Q: What does r2SCAN with HSE06 band edges give for a Si-on-Cu antisite (SiCu) in Cu₂SiS₃ (Cmc2₁) (at the allowed chemical potentials that minimize its formation energy) (remark: further charges may be stable)?
A: The E_form at the VBM (q = +3) is 1.33 eV, the E_form at the VBM (q = +2) is 1.73 eV, the E_form at the VBM (q = +1) is 1.91 eV, the E_form at the VBM (q = 0) is 3.46 eV and the E_form at the VBM (q = -1) is 5.01 eV.